Computed values

[r²SCAN+rVV10 shifted to the HSE06 gap] C15H13ClN2O2S (P-1): refractive index at 589 nm (at 43° from b) = 1.60, refractive index at 589 nm (at 49° from b) = 2.06, refractive index at 589 nm (at 40° from a) = 2.15
[r²SCAN] Ba3CaTc2N6 (P-3m1): volume = 20.4 Å³ per atom